PdAl2 intermetallic in No. 225 | revTPSS | magnetic moment: 0.00 μB per formula unit